Calculated properties

Task: estimate the r²SCAN result for Sr2Pt3Zn4Al [P-4m2, tetragonal].
Answer: conventional cell volume (Z = 1) 195.4 Å³

Q: What does GGA-PBE give for TaNbN2 [P3m1]?
A: The conventional cell volume is 52.70 Å³ and the number of atoms in the cell is 4.

Q: What does GGA-PBEsol give for In7AlSb8 [Pmm2, orthorhombic]?
A: The conventional cell volume is 419.6 Å³ and the number of formula units Z is 1.

Task: estimate the BEEF-vdW result for Mg2In2I3BrCl2 [Fmmm].
Answer: conventional cell volume (40 atoms) 1339 Å³

Task: estimate the optB88-vdW result for GePb3C4 [R3m, rhombohedral].
Answer: conventional cell volume (hexagonal axes) 422.1 Å³ and number of atoms in the cell 24

Task: estimate the LDA result for CsCl-type VFe.
Answer: conventional cell volume (2 atoms) 22.16 Å³

Q: What does r²SCAN give for Lu2Cu2SrPbTe6 [Amm2, orthorhombic]?
A: The conventional cell volume (Z = 2) is 693.0 Å³ and the volume per atom is 28.87 Å³.

Q: What does r²SCAN give for BaMg2Ti2O7 [Imm2]?
A: The conventional cell volume (24 atoms) is 275.5 Å³.

Task: estimate the MEAM (force field) result for CoAl6 [C2/m].
Answer: conventional cell volume 210.1 Å³ and number of formula units Z 2

Task: estimate the PET-OMat-S (machine-learned potential) result for Ti2RuCu [P4mm, tetragonal].
Answer: conventional cell volume 58.44 Å³ and number of atoms in the cell 4

Task: estimate the r²SCAN result for Na4BaBi2 [R-3m].
Answer: conventional cell volume (hexagonal axes, 21 atoms) 696.7 Å³

Task: estimate the r2SCAN+SOC result for Sc3SiTeSe [Imm2].
Answer: conventional cell volume (12 atoms) 266.7 Å³ and volume per atom 22.23 Å³